Simulation summary

compound; symmetry; theory; result
Sc6FeCo; #139; r2SCAN meta-GGA; "NN Sc–Co separation 2.73 Å; NN Sc–Fe separation 2.73 Å; NN Sc–Sc separation 2.97 Å"
WCoB; #62; r2SCAN meta-GGA; "NN Co–B separation 2.08 Å; NN W–B separation 2.36 Å"
Zn2TcBr8; C2/m; r2SCAN+rVV10; "NN Zn–Br separation 2.30 Å; NN Tc–Br separation 2.52 Å"
Li3NpCl8; R-3m; r2SCAN+rVV10; "NN Li–Cl separation 2.42 Å; NN Np–Cl separation 2.52 Å"
Pa2SBr2; #166; r2SCAN+rVV10; "NN Pa–S separation 2.70 Å; NN Pa–Br separation 2.99 Å"
Ba3LaPa2N6; #12; r2SCAN meta-GGA; "NN Pa–N separation 2.20 Å; NN La–N separation 2.59 Å; NN Ba–N separation 2.76 Å"
CePtSnH2; #194; r2SCAN meta-GGA; "NN Pt–H separation 1.70 Å; NN Sn–H separation 2.55 Å; NN Ce–H separation 2.69 Å"
Ce5Rh4; #62; r2SCAN meta-GGA; "NN Ce–Rh separation 2.67 Å; NN Rh–Rh separation 2.82 Å"
Mg2Si2As3P; C2; r2SCAN meta-GGA; "NN Si–P separation 2.26 Å; NN Si–As separation 2.35 Å; NN Mg–P separation 2.55 Å"
TiNbCr4; #216; r2SCAN meta-GGA; "NN Cr–Cr separation 2.43 Å; NN Nb–Cr separation 2.85 Å; NN Ti–Cr separation 2.85 Å"
CoCrF5; Immm; r2SCAN+U; "NN Cr–F separation 1.85 Å; NN Co–F separation 1.92 Å"
AgC4O2Br2; #14; r2SCAN+rVV10; "NN C–O separation 1.25 Å; NN C–C separation 1.39 Å; NN C–Br separation 1.88 Å; NN Ag–O separation 2.20 Å"